## InCrWO6 (P-31c)
r2SCAN+U results
atomic volume: 11.4 Å3/atom

## NbAsS5 (R3m)
r2SCAN+rVV10 results
atomic volume: 20.4 Å3/atom

## Ba2MgRh4Sb3 (P-4m2)
DFT (r2SCAN) results
atomic volume: 22.8 Å3/atom

## VPd (P4/mmm)
vdW-DF3-opt1 results
atomic volume: 13.7 Å3/atom